Computed values

With r²SCAN+rVV10, we obtain for RhSF (P3m1) a calculated band gap of the monolayer of 1.82 eV and a calculated minimum direct band gap of the monolayer of 2.28 eV.
With HSE06, we obtain for vanadium ditelluride (R-3m) a calculated band gap of the monolayer of 0.61 eV.
With HSE06, we obtain for TaIrSe4 (Pmn21) a calculated band gap of the monolayer of 0.79 eV.
With HSE06, we obtain for AgCo2F12 (P-1) a calculated band gap of the monolayer of 1.88 eV.
Calculations on MnInSn2Se5 (Cmc21) with HSE06 yield a calculated band gap of the monolayer of 0.26 eV.
With HSE06, we obtain for ZrAs2Te (Pm) a calculated band gap of the monolayer of 0.47 eV.
With HSE06, we obtain for V2O3(OH)2 (C2/m) a calculated band gap of the monolayer of 2.34 eV.
With HSE06, we obtain for CaMgCl4 (P2/m) a calculated band gap of the monolayer of 7.04 eV.
With HSE06, we obtain for BaIr2F12 (P-1) a calculated band gap of the monolayer of 2.04 eV.
With HSE06, we obtain for YPSe3S (P-1) a calculated band gap of the monolayer of 2.51 eV.
Calculations on GeIBr (P3m1) with r²SCAN+rVV10 yield a calculated band gap of the monolayer of 2.61 eV, a calculated minimum direct band gap of the monolayer of 3.01 eV and a calculated energy gap of an isolated layer including spin–orbit effects of 2.47 eV.
With r²SCAN+rVV10, we obtain for TaNbCTe2 (P3m1) a calculated band gap of the monolayer of 0.00 eV.
With HSE06, we obtain for C14H14Br2N4Pb (P2/c) a calculated band gap of the monolayer of 2.09 eV.
With r²SCAN+rVV10, we obtain for YVSeS3 (P-1) a calculated band gap of the monolayer of 1.43 eV and a calculated minimum direct band gap of the monolayer of 1.57 eV.
With HSE06, we obtain for CuCd3Br8 (C2/m) a calculated band gap of the monolayer of 2.19 eV.
With HSE06, we obtain for Y2SiAt2 (R-3m) a calculated band gap of the monolayer of 0.51 eV.
Calculations on CuHP2O6 (C2/c) with HSE06 yield a calculated band gap of the monolayer of 4.34 eV.